Simulation summary

Calculations on cubic Co4AlTa (space group F-43m) with PBEsol+DMFT yield a Sommerfeld coefficient of 24.330 mJ/(mol K²).
Calculations on Ni3Se2 (space group Cmcm) (on the lattice of Ni3Te2) with PBEsol+DMFT yield a Sommerfeld coefficient of 26.290 mJ/(mol K²).
Calculations on a (110)-oriented surface of cubic Al2CuCo (space group Fm-3m) (slab thickness = 6.1 Å) with PBEsol+DMFT yield a Sommerfeld coefficient of 6.788 mJ/(mol K²).
Calculations on hexagonal Al6Zn2Ni (space group P-62m) with PBEsol+DMFT yield a Sommerfeld coefficient of 7.083 mJ/(mol K²).
With PBEsol+DMFT, we obtain for the (11-20) surface of CuZnOS (space group P3m1) (5.0 Å film) (remark: doubtful: the k-mesh, or the interpolation on it, may be too coarse) a Sommerfeld coefficient of 4.400 mJ/(mol K²).
Calculations on tetragonal Ti2LaSi2N (space group I4/mmm) with PBEsol+DMFT yield a Sommerfeld coefficient of 15.648 mJ/(mol K²).
With PBEsol+DMFT, we obtain for NbNi2Al3 (space group P4/mmm) a Sommerfeld coefficient of 5.640 mJ/(mol K²).
Calculations on orthorhombic CuAgPdS4 (space group Imma) (pressure: 3 GPa) with PBEsol+DMFT yield a Sommerfeld coefficient of 5.957 mJ/(mol K²).
With PBEsol+DMFT, we obtain for tetragonal Ir8Ru (space group I4/mmm) a Sommerfeld coefficient of 18.801 mJ/(mol K²).
With PBEsol+DMFT, we obtain for hexagonal Co3ScB2 (space group P6/mmm) (+2% axial strain in the [11-20] direction) a Sommerfeld coefficient of 8.778 mJ/(mol K²).
With PBEsol+DMFT, we obtain for a (11-20)-oriented surface of hexagonal WCoP2 (space group P63/mmc) (slab thickness = 8.2 Å) a Sommerfeld coefficient of 7.924 mJ/(mol K²).
With PBEsol+DMFT, we obtain for trigonal NbHfSe2Te2 (space group P-3m1) a Sommerfeld coefficient of 8.838 mJ/(mol K²).
Calculations on cubic Ru3V (space group Pm-3m) with PBEsol+DMFT yield a Sommerfeld coefficient of 12.480 mJ/(mol K²).
Calculations on VPd6Au2 (space group C2/m) (+3% shear strain between [001] and [010]) with PBEsol+DMFT yield a Sommerfeld coefficient of 43.398 mJ/(mol K²).
With PBEsol+DMFT, we obtain for FeB-type manganese monoboride (MnB) a Sommerfeld coefficient of 19.544 mJ/(mol K²). Experiment gives it a Sommerfeld coefficient of 5.48 mJ/(mol K²).
Calculations on LaCo2As2 (space group I4/mmm) with PBEsol+DMFT yield a Sommerfeld coefficient of 48.915 mJ/(mol K²).
Calculations on tetragonal Cr2LaSi2C (space group P4/mmm) with PBEsol+DMFT yield a Sommerfeld coefficient of 22.782 mJ/(mol K²).
With PBEsol+DMFT, we obtain for a (001)-oriented surface of tetragonal CrTa2 (space group I4/mmm) (slab thickness = 14.5 Å) a Sommerfeld coefficient of 7.101 mJ/(mol K²).
With PBEsol+DMFT, we obtain for Ru6CoNi (space group Pm-3) a Sommerfeld coefficient of 33.144 mJ/(mol K²).
Calculations on orthorhombic Zn3Rh6NbHf2 (space group Immm) (-0.75% axial strain in the [010] direction) with PBEsol+DMFT yield a Sommerfeld coefficient of 11.96 mJ/(mol K²).
With PBEsol+DMFT, we obtain for tetragonal GaRh2YSi (space group P4/nmm) a Sommerfeld coefficient of 6.965 mJ/(mol K²).
With PBEsol+DMFT, we obtain for TaW3Ni2 (space group Fmm2) a Sommerfeld coefficient of 14.028 mJ/(mol K²).
Calculations on tetragonal ZnVZr2 (space group P4/mmm) with PBEsol+DMFT yield a Sommerfeld coefficient of 30.988 mJ/(mol K²).
With PBEsol+DMFT, we obtain for delta-Ni2Al3 a Sommerfeld coefficient of 3.360 mJ/(mol K²).